DFT results

When Li₂Mg₂Rh₂InGa (#115) is calculated with DFT-r2SCAN, the volume is 15 Å³ per atom. When Na on In2AsP(110) is calculated with r²SCAN with HSE06 band edges (remark: this method failed a lab check: a barrier's change between two contacts on one III–V crystal; this method failed a lab check: a barrier's change between two nitrides or other such compounds on Si or Ge), the n-SBH is -0.27 eV and the p-SBH is 1.02 eV.